Q: What does r2SCAN+rVV10 give for TiSe₂ (No. 166)?
A: The monolayer work function is 5.46 eV, the geometric thickness of one layer (without vdW radii) is 3.04 Å, the layer strain upon isolation from the bulk is 0.0 %, the interlayer spacing in the crystal is 6.69 Å and the min. interlayer contact length is 3.65 Å.